Computed values

According to DFT (r2SCAN), Y4PdS3 [Cmmm, No. 65] has a formation energy relative to the convex hull of 42 meV per atom, an E_coh per atom of 5.57 eV atom⁻¹, a density of states at the Fermi energy of 0.43 per eV per atom, an unrenormalised electronic heat capacity coefficient of 8.16 mJ/(mol K²) and a crystal density of 5.27 g/cm³.